Computed values

* BaFe2Nb2O9 (No. 42): r2SCAN+U energy offset ΔE to the next same-spin valence band 0.00 eV
* Sc2Ti2Ge2C (No. 139): r2SCAN Curie point 232 K, molecular-field ordering temperature 279 K, Curie–Weiss temperature 279 K, total magnon bandwidth W_mag 274 meV
* Ba2FeO4 (I4/mmm): HSE06 calculated electronic band gap 0.0 eV
* Au2Al2S2TeSe (No. 1): TASK hole effective mass (harmonic mean over directions) 0.592 m_0
* AgPb2Br5 (No. 15): r2SCAN+rVV10 rms vibrational amplitude of silver along a single axis at T = 0 K 0.057 Å, rms vibrational amplitude of lead along a single axis at T = 0 K 0.047 Å, rms vibrational amplitude of bromine along a single axis at T = 0 K 0.053 Å
* Zr3B4 (No. 71): r2SCAN real permittivity ε′ at 633 nm 5.6, imaginary part of the dielectric constant at a wavelength of 633 nm 15
* C10H8I3N2Sb (No. 2): r2SCAN+SOC valence-band spin splitting 0.00 meV, coefficient α of the SOC-induced valence-band spin splitting 0.00 eV Å, magnitude of the conduction-band spin splitting 0.00 meV, CB spin-splitting coefficient α 0.00 eV Å
* (100) Ba2InRuO6 surface (No. 225), terminated by InRuO4 over O, from the bulk band edges: HSE06 conduction band minimum below the vacuum level 3.9 eV
* amorphous Zr34La31Mg24Hf11 oxynitride with 12% N: r2SCAN with HSE06's shift (remark: a learned potential made the glass) calculated optical band gap (Tauc) 4.178 eV, n(633 nm) 2.126
* Ga-1212 (Sr2PrCu2GaO7), (310) surface plane, terminated by Cu over Cu and Sr: r2SCAN work function φ 4.3 eV
* MnInGaF6 (No. 149): r2SCAN+U elastic tensor component C11 75.8 GPa, elastic tensor component C12 50.2 GPa, elastic tensor component C13 25.2 GPa, elastic tensor component C33 34.8 GPa, elastic tensor component C44 9.9 GPa, elastic tensor component C15 3.8 GPa
* Ho4Ir7Ge6 (Im-3m): r2SCAN bulk modulus B_0 177 GPa
* ScGeSe3 (No. 36): r2SCAN+SOC (remark: The undoped crystal's own electrons and holes change the coefficient by 10 μV/K or more up to 10²¹ per cm³ at 300 K, up to 10²¹ at 600 K and up to 10²¹ at 900 K, and the second set's often at heavier doping and lower temperature too. Those values, of which some even have their sign reversed, hang on the overlap, and on giving electrons and holes the same relaxation time. r2SCAN can close a real gap. HSE06 gives these bands no gap) S_undoped(300 K) with DOS scattering -2 μV K⁻¹, S_undoped(600 K) with DOS scattering -8 μV K⁻¹, S_undoped(900 K) with DOS scattering -13 μV K⁻¹
* BiSb2GaTe6 (No. 8), freestanding sheet, 2 layers thick: r2SCAN+D3(BJ) cleaving energy 0.3 J m-2
* vaterite calcium carbonate (No. 15): r2SCAN formation energy relative to the convex hull 7 meV atom⁻¹, atomisation energy per atom 6.07 eV atom⁻¹, crystallographic density D_x 2.66 g cm⁻³ [experiment: CaCO3 (R-3c): cohesive energy = 2849.3 kJ/mol (298 K, standard enthalpy of atomisation), density = 2.7 g/cm³ (298 K)]
* Ca3N2 (C2/m), at 300 K: r2SCAN cubic anharmonicity of the forces at classical thermal amplitudes as a percentage of the harmonic term 15, percentage contribution of four-phonon processes to the scattering of heat-carrying phonons 13, coherence contribution to lattice thermal conductivity in percent 24